Simulation summary

formula; symmetry; theory; result
calcium platinum germanide (Ca2Pt2Ge3); Cmcm; r²SCAN; "interband contribution to ε2 at 0.5 eV 24; interband contribution to ε2 at 0.75 eV 18; interband contribution to ε2 at 1 eV 16; interband contribution to ε2 at 1.25 eV 16; interband contribution to ε2 at 1.5 eV 16; interband contribution to ε2 at 2 eV 16"
scandium hafnium zirconium phosphide (Sc2HfZrP4); P2/m; r²SCAN; "interband contribution to ε2 at 3 eV 11; interband contribution to ε2 at 5 eV 9.8"
Mg2Zn2Al3 intermetallic; C2/m; r²SCAN; "interband contribution to ε2 at 3 eV 10; interband contribution to ε2 at 5 eV 1.9"
calcium yttrium palladium germanide (CaYPd5Ge2); P4/mmm; r²SCAN; "interband contribution to ε2 at 3 eV 10; interband contribution to ε2 at 5 eV 5.5"
scandium telluride (Sc5Te6); C2/m; r²SCAN+rVV10; "interband contribution to ε2 at 3 eV 7.1; interband contribution to ε2 at 5 eV 7.8"
ZrFeRh4Zn2 intermetallic; P4/mmm; r²SCAN; "interband contribution to ε2 at 3 eV 22; interband contribution to ε2 at 5 eV 8.0"
Ta3GeB2; P6_3/mmc; r²SCAN; "interband contribution to ε2 at 3 eV 14; interband contribution to ε2 at 5 eV 14"
Ti2Ni4Cu3 intermetallic; P-3m1; r²SCAN; "interband contribution to ε2 at 0.5 eV 105; interband contribution to ε2 at 0.75 eV 75; interband contribution to ε2 at 1 eV 36; interband contribution to ε2 at 1.25 eV 29; interband contribution to ε2 at 1.5 eV 26; interband contribution to ε2 at 2 eV 26"
Ta2NbMo3 intermetallic; P4/mmm; r²SCAN; "interband contribution to ε2 at 0.5 eV 50; interband contribution to ε2 at 0.75 eV 33; interband contribution to ε2 at 1 eV 28; interband contribution to ε2 at 1.25 eV 29; interband contribution to ε2 at 1.5 eV 21; interband contribution to ε2 at 2 eV 17"
Sr2CaZn2 intermetallic; P4/mbm; r²SCAN; "interband contribution to ε2 at 3 eV 1.2; interband contribution to ε2 at 5 eV 2.6"
ordered V3Sn0.5Si0.5; Pm-3; r²SCAN; "interband contribution to ε2 at 3 eV 20; interband contribution to ε2 at 5 eV 8.5"
LaMgSn intermetallic; P6_3/mmc; r²SCAN; "interband contribution to ε2 at 0.5 eV 2.8; interband contribution to ε2 at 0.75 eV 20; interband contribution to ε2 at 1 eV 22; interband contribution to ε2 at 1.25 eV 25; interband contribution to ε2 at 1.5 eV 24; interband contribution to ε2 at 2 eV 20"
Ba2Mg3AlSn4 intermetallic; P-4m2; r²SCAN; "interband contribution to ε2 at 3 eV 17; interband contribution to ε2 at 5 eV 4.7"
LaNiAgGa2 intermetallic; P4/nmm; r²SCAN; "interband contribution to ε2 at 0.5 eV 85; interband contribution to ε2 at 0.75 eV 55; interband contribution to ε2 at 1 eV 32; interband contribution to ε2 at 1.25 eV 24; interband contribution to ε2 at 1.5 eV 20; interband contribution to ε2 at 2 eV 14"
LaRhGa2 intermetallic; Cmmm; r²SCAN; "interband contribution to ε2 at 0.5 eV 45; interband contribution to ε2 at 0.75 eV 44; interband contribution to ε2 at 1 eV 34; interband contribution to ε2 at 1.25 eV 25; interband contribution to ε2 at 1.5 eV 16; interband contribution to ε2 at 2 eV 13"
Y4Ru3Au intermetallic; P4/mmm; r²SCAN; "interband contribution to ε2 at 3 eV 11; interband contribution to ε2 at 5 eV 8.2"
Zr3NiPt2Zn2Al; Amm2; r²SCAN; "interband contribution to ε2 at 0.5 eV 75; interband contribution to ε2 at 0.75 eV 41; interband contribution to ε2 at 1 eV 27; interband contribution to ε2 at 1.25 eV 24; interband contribution to ε2 at 1.5 eV 28; interband contribution to ε2 at 2 eV 28"
In5Ga2Sn4 intermetallic; P2/m; r²SCAN; "interband contribution to ε2 at 0.5 eV 283; interband contribution to ε2 at 0.75 eV 157; interband contribution to ε2 at 1 eV 100; interband contribution to ε2 at 1.25 eV 59; interband contribution to ε2 at 1.5 eV 40; interband contribution to ε2 at 2 eV 20"
Sc2IrGa2 intermetallic; P4/mbm; r²SCAN; "interband contribution to ε2 at 3 eV 14; interband contribution to ε2 at 5 eV 6.4"
calcium ruthenium rhodium silicide (Ca2Ru3RhSi4); P-4m2; r²SCAN; "interband contribution to ε2 at 3 eV 10; interband contribution to ε2 at 5 eV 6.3"
Ca2Cu4GaSn3 intermetallic; P-4m2; r²SCAN; "interband contribution to ε2 at 3 eV 9.4; interband contribution to ε2 at 5 eV 5.9"
Ti3Nb2B6; Cmmm; r²SCAN; "interband contribution to ε2 at 0.5 eV 43; interband contribution to ε2 at 0.75 eV 21; interband contribution to ε2 at 1 eV 22; interband contribution to ε2 at 1.25 eV 24; interband contribution to ε2 at 1.5 eV 20; interband contribution to ε2 at 2 eV 18"
Hf2Ni2Pd; P4/mbm; r²SCAN; "interband contribution to ε2 at 0.5 eV 86; interband contribution to ε2 at 0.75 eV 61; interband contribution to ε2 at 1 eV 42; interband contribution to ε2 at 1.25 eV 26; interband contribution to ε2 at 1.5 eV 25; interband contribution to ε2 at 2 eV 15"
magnesium cobalt germanide (MgCoGe2); Cmcm; r²SCAN; "interband contribution to ε2 at 0.5 eV 38; interband contribution to ε2 at 0.75 eV 19; interband contribution to ε2 at 1 eV 13; interband contribution to ε2 at 1.25 eV 21; interband contribution to ε2 at 1.5 eV 26; interband contribution to ε2 at 2 eV 24"